Simulation summary

r2SCAN predicts that Mg2SiO4 (P-3m1) (+2% biaxial strain in the (0001) plane) has a frequency of the lowest Γ-point optical mode (negative values denote imaginary frequencies) of 160.7 1/cm, an average electronic part of the relative permittivity of 2.697, an isotropically averaged refractive index n(λ → ∞) of 1.642 and a refractive index difference n_e − n_o of 0.017. When unstrained Mg2SiO4 (forsterite) is measured, the refractive index is 1.67 (at 589 nm, single value for birefringent crystal). When unstrained Mg2SiO4 (forsterite, Pnma) is measured, the size of the birefringence is 0.035 (at 589 nm).